Computed values

- tetragonal ZrPd2 (001) (No. 139), terminated by Pd over Zr: r2SCAN mean in-plane tensile surface stress 1.6 N/m
- orthorhombic SrRh2Ga2 (111) (No. 70), terminated by Sr over Ga: r2SCAN mean in-plane tensile surface stress 0.7 N/m
- monoclinic ordered Cd0.5Zn0.5Te0.5Se0.5 (010) (No. 9), terminated by ZnSe over CdTe: r²SCAN+rVV10 mean in-plane tensile surface stress 0.3 N/m
- monoclinic P2S7 (100) (No. 14), terminated by S over S: r²SCAN+rVV10 mean in-plane tensile surface stress 0.0 N/m
- FePS (P21/c), (001) surface, ending in P over S: r2SCAN mean in-plane tensile surface stress -1.3 N/m
- tetragonal EuRhSi3 (100) (No. 107), terminated by EuRhSi3 over EuRhSi3: r2SCAN mean in-plane tensile surface stress 1.7 N/m
- tetragonal AgIn3As2S2 (114) (No. 115), terminated by AgIn3As2S2 over AgIn3As2S2: r²SCAN+rVV10 mean in-plane tensile surface stress 0.4 N/m
- B2 InTe (111), terminated by half a plane of Te over In: r²SCAN+rVV10 mean in-plane tensile surface stress 0.5 N/m
- cotunnite-type CaF2 (001), terminated by F over Ca: r2SCAN mean in-plane tensile surface stress -0.5 N/m
- tetragonal La4AsSe3 (101) (No. 139), terminated by half a plane of LaSe over LaSe and LaAs: r²SCAN+rVV10 mean in-plane tensile surface stress 0.8 N/m
- triclinic Ca8In3 (100) (No. 2), terminated by Ca over Ca and Ca2In2: r2SCAN mean in-plane tensile surface stress 0.3 N/m
- orthorhombic ScPtZn2 (001) (No. 59), terminated by 2 Zn over Pt: r2SCAN mean in-plane tensile surface stress 2.8 N/m
- rhombohedral LaNi3 (01-12) (No. 166), terminated by 3 Ni over La: r2SCAN mean in-plane tensile surface stress 2.0 N/m
- orthorhombic Sc3ZrSb4 (110) (No. 65), terminated by half a plane of Sc over 2 Sb: r²SCAN+rVV10 mean in-plane tensile surface stress -0.7 N/m
- tetragonal ordered Hg0.4Cd0.4Zn0.2Te (1110) (No. 119), terminated by Hg2Cd2ZnTe5 over Hg2Cd2ZnTe5: r²SCAN+rVV10 mean in-plane tensile surface stress 0.3 N/m
- tetragonal Sc5Ir4Si10 (110) (No. 127), terminated by half a plane of Sc over 2 Si: r2SCAN mean in-plane tensile surface stress 1.8 N/m
- LaAg2 (Imma), (001) surface, ending in 2 Ag over La: r2SCAN mean in-plane tensile surface stress 0.7 N/m
- orthorhombic LaFe2AsN (001) (No. 63), terminated by half a plane of LaAs over Fe: r2SCAN mean in-plane tensile surface stress 0.9 N/m
- La3Ni4Ga2 (C2/m), (001) surface, ending in La over Ni: r2SCAN mean in-plane tensile surface stress 1.2 N/m
- trigonal CaIr2P2 (10-11) (No. 154), terminated by half a plane of Ir over P: r2SCAN mean in-plane tensile surface stress 0.9 N/m
- Ba2GeP2 (P21/c), (010) surface, ending in Ge over 2 P: r²SCAN+rVV10 mean in-plane tensile surface stress 0.4 N/m
- orthorhombic AgNbO(SeO3)2 (110) (No. 63), terminated by O over half a plane of Ag, Se and 3 O: r²SCAN+rVV10 mean in-plane tensile surface stress -0.6 N/m
- monoclinic Co3Ni7 (510) (No. 12), terminated by Co3Ni7 over Co3Ni7: r2SCAN mean in-plane tensile surface stress 2.2 N/m
- orthorhombic TlAgS (101) (No. 62), terminated by Ag over Tl2S: r2SCAN mean in-plane tensile surface stress -0.3 N/m
- orthorhombic YPtAl (101) (No. 62), terminated by YPt over Y: r2SCAN mean in-plane tensile surface stress 2.0 N/m
- monoclinic Zr2NiP (10-1) (No. 11), terminated by 2 Zr over NiP: r2SCAN mean in-plane tensile surface stress 1.5 N/m
- monoclinic Sb2Se3 (201) (No. 12), terminated by Se over Se and Sb: r²SCAN+rVV10 mean in-plane tensile surface stress 0.1 N/m
- orthorhombic Sc5Ge4 (001) (No. 62), terminated by half a plane of Sc over 2 Ge: r2SCAN mean in-plane tensile surface stress 0.7 N/m
- monoclinic Ba3Cu2Ag4 (010) (No. 12), terminated by Ba3Cu2Ag4 over Ba3Cu2Ag4: r2SCAN mean in-plane tensile surface stress 0.3 N/m
- monoclinic Ir4Si5 (100) (No. 11), terminated by Si over IrSi: r2SCAN mean in-plane tensile surface stress -0.2 N/m
- orthorhombic ZrVP (100) (No. 62), terminated by Zr over V: r2SCAN mean in-plane tensile surface stress 1.5 N/m
- cubic Fe2MoAl (100) (No. 225), terminated by half a plane of Fe over MoAl: r2SCAN mean in-plane tensile surface stress 2.9 N/m